Simulation summary

When InN (hexagonal, P63mc) is measured, the standard entropy is 43.5 J/(mol K) (298 K). When InN (wurtzite, P63mc) is measured, the linear thermal expansion coefficient is 3.8 10⁻⁶/K (298 K) and the heat capacity is 41.87 J/(mol K) (300 K).
Task: estimate the PBEsol result for rock-salt InN (Fm-3m).
Answer: mean linear thermal expansion coefficient at 300 K 11.34 10⁻⁶/K, mean Grüneisen parameter at 300 K 2.162, heat capacity at constant pressure at 300 K 43.48 J/(mol K) and entropy at 298.15 K 48.20 J/(mol K)

Q: What does a learned potential, harmonic, at constant volume, on a structure that the potential relaxed and DFT didn't give for BaPtSb (P63/mmc) (element: Sb)?
A: The harmonic heat capacity at 298 K by a learned potential is 73.2 J/(mol K).

Task: estimate the PBEsol result for Ti3NbH8 (Pm-3m).
Answer: mean linear thermal expansion coefficient at 300 K 4.611 10⁻⁶/K, mean Grüneisen parameter at 300 K 1.021, heat capacity at constant pressure at 300 K 112.97 J/(mol K) and entropy at 298.15 K 116.94 J/(mol K)

In the lab, Na3O4P (P-421c) shows a heat capacity of 153 J/(mol K) (298 K).
Q: What does a learned potential, harmonic, at constant volume, on a structure that the potential relaxed and DFT didn't give for rhombohedral Na3O4P (R3c)?
A: The harmonic heat capacity at 298 K by a learned potential is 146.4 J/(mol K).